DFT results

At the DFT-r2SCAN level, SrCeV<sub>2</sub>O<sub>8</sub> (space group #119) shows a Pugh ratio (K/G) of 2.98, a longitudinal wave velocity of 6.11 km/s, a sound velocity v<sub>T</sub> (shear mode) of 2.94 km/s, a mean sound speed of 3.31 km/s, a characteristic Debye temperature Θ of 404 K and a minimum lattice thermal conductivity of 1.1 W/m·K.

According to r2SCAN+rVV10, K2Pa2USe6 (space group C2/m) has an atomic volume of 32.2 Å³ per atom.

According to DD-RSH-CAM, a Cu-on-Al antisite defect (CuAl) in chalcopyrite CuAlS<sub>2</sub> (space group #122) (remark: further charges may be stable) has a transition level ε(0/-1) measured from the VBM of 1.19 eV, a transition level ε(0/-1) measured down from the CBM of 2.75 eV, a transition level ε(-1/-2) measured from the VBM of 2.65 eV and a transition level ε(-1/-2) measured down from the CBM of 1.29 eV.

According to HSE06 with spin-orbit coupling where it matters, AsTeSe<sub>2</sub> (space group #1) has a m<sub>e</sub>* of 0.32 m_e.

According to DFT-PBEsol, orthorhombic Sr2OIBr (space group Ima2, No. 46) (biaxially strained by -1.5% in the (100) plane) has an E<sub>strained</sub> − E<sub>unstrained</sub> of 2.376 meV/atom and an average in-plane normal stress (+ tensile, − compressive) of -0.925 GPa.

At the SevenNet-0+D3(BJ) (machine-learned potential) level, Rb2AgTlI4 (space group P2/m) shows a lowest zone-centre optic mode frequency (negative when imaginary) of -28.45 cm^-1.

At the r2SCAN with HSE06 band edges level, Mg at the Ga position (MgGa) in GaAlO<sub>3</sub> (space group #33) (4a position with (x, y, z) = (0.18, 0.84, 0.19)) (remark: further charges may be stable) shows a ZPL energy for electron capture by the 0 charge state of 3.51 eV, an E<sub>rel</sub> (e⁻ capture at q = 0) of 1.37 eV, a ⟨ħω⟩ (e⁻ capture, initial q = 0) of 68 meV, a lower-bound Huang-Rhys factor for capture of an electron by the defect with charge 0 of 20.1, a classical ΔE<sub>b</sub> for nonradiative electron capture at charge 0 of 0.84 eV and an emission peak energy for radiative electron capture in charge state 0 of 2.14 eV.

At the DFT-r2SCAN level, Ti2AuZn2 (space group P4/mbm) shows a DOS(E<sub>F</sub>) (with SOC) of 0.62 per eV per atom.

According to DFT-HSE06, CsMgScS3 (space group Cmcm) has a computed min. direct gap of 3.54 eV and a computed band gap with SOC of 3.28 eV.

According to r2SCAN+rVV10, C<sub>7</sub>H<sub>7</sub>MnN<sub>7</sub>O (space group #9) has a m<sub>e</sub>* (DOS) of 7.0 m_e, an effective density of states in the conduction band at 300 K of 4.6e+20 per cm³, an energy offset of the next same-spin conduction band of 0.08 eV, a hole effective mass of 21 m_e, a density of states effective mass of holes of 12 m_e and an effective valence band density of states (300 K) of 9.9e+20 per cm³.

At the DFT-r2SCAN level, Sc<sub>2</sub>Pd<sub>3</sub>Ga<sub>2</sub> (space group #12) shows a modulus of the gallium nuclear quadrupole coupling e²Qq/h of 20.8 MHz and a highest-frequency Ga NQR line of 10.9 MHz.

According to r2SCAN+U, Mn2Fe3V(PO4)6 (space group R3) has a Pugh ratio (K/G) of 2.38, a longitudinal wave velocity of 7.92 km/s, a sound velocity v<sub>T</sub> (shear mode) of 4.11 km/s, a mean sound speed of 4.60 km/s, a characteristic Debye temperature Θ of 594 K and a minimum lattice thermal conductivity of 1.7 W/m·K.

According to DFT-r2SCAN, LaNiSb(111) surface (space group #216) (Sb termination above Ni) has a work function of 5.11 eV.

According to r2SCAN+U, FrNiTiOF<sub>5</sub> (space group #74) has a nearest-neighbour bond length d(Ti–O) of 1.86 angstrom, a nearest-neighbour bond length d(Ti–F) of 1.94 angstrom, a nearest-neighbour bond length d(Ni–F) of 1.99 angstrom and a nearest-neighbour bond length d(Fr–F) of 3.14 angstrom.

According to PET-OMat-S (machine-learned potential), MgCdC2N4 (space group R-3m) (1 + 1 superlattice) has an atomic volume of 12.5 Å³ per atom.

According to DFT-HSE06, Tl<sub>2</sub>AgI<sub>3</sub> (space group #148) has a computed min. direct gap of 3.29 eV, a computed band gap with SOC of 2.82 eV and a computed lowest direct bandgap including spin-orbit interaction of 3.02 eV.

According to DFT-r2SCAN, Mg<sub>5</sub>Ag (space group #123) has a Bader volume averaged over Mg sites of 18.0 Å^3 and a Bader volume averaged over Ag sites of 36.0 Å^3.

According to r2SCAN+rVV10 with HSE06 band edges, N at the S position (NS) in beta-GaS (at the defect's most favorable μ limit) has a defect formation energy ΔH<sub>D</sub>,q (q = 0, E<sub>F</sub> = E<sub>V</sub>) of 2.09 eV and a defect formation energy ΔH<sub>D</sub>,q (q = -1, E<sub>F</sub> = E<sub>V</sub>) of 2.67 eV.

At the DFT-r2SCAN level, Au<sub>4</sub>GaGe (space group #123) shows a n(Ge 4s) per atom summed over filled states of 1.7, a centroid of the occupied Ge 4s PDOS (E<sub>F</sub> = 0) of -8.93 eV, a n(Ge 4p) per atom summed over filled states of 3.0 and a centroid of the occupied Ge 4p PDOS (E<sub>F</sub> = 0) of -4.23 eV.

At the DFT-r2SCAN level, CaLaIr4As4 (space group P4/mmm) shows a computed band gap E<sub>g</sub> of 0.00 eV.

According to r2SCAN+rVV10, Mn substituting for Cu (next to 2 Al, 6 Cu, 2 Ni and 2 Pt) in Pt2Ni2Cu5Al (space group C2) (1 in 15) has a substitutional energy of -0.40 eV.

At the DFT-r2SCAN level, CrRhPt<sub>2</sub> (space group #139) shows a real dielectric function ε<sub>1</sub>(633 nm) of -14 and an ε<sub>2</sub> at 633 nm of 26.

At the DFT-r2SCAN level, AgZnGaTe<sub>3</sub> (space group #8) shows a r2SCAN phonon thermal conductivity in the a direction at 300 K from Boltzmann transport theory of 2.84 W/m·K, a b-axis κ<sub>l</sub> at T = 300 K obtained by solving the BTE with the r²SCAN functional of 3.56 W/m·K, a c-axis lattice thermal conductivity at 300 K from the Boltzmann transport equation with r2SCAN of 2.73 W/m·K, a phonon MFP at 50% of cumulative κ<sub>L</sub> at 300 K from the Boltzmann transport equation with r2SCAN of 101.8 nm, an isotope-pure κ<sub>ph</sub> at T = 300 K, averaged over directions (BTE, r2SCAN) of 3.11 W/m·K and a four-phonon (4ph) share of scattering among the phonons responsible for heat transport at 300 K from the Peierls–Boltzmann equation in r2SCAN of 22.1 %.

According to DFT-r2SCAN, Ca<sub>4</sub>CuAgN<sub>2</sub> (space group #38) has a B<sub>0</sub> of 55 GPa.